{"formula": "ScMnGa2", "sg": "Cmcm", "xc": "r2SCAN", "electron occupation of the 4p subshell per gallium atom": 2.6, "barycentre of the filled part of the Ga 4p band referenced to the Fermi energy [eV]": -2.97}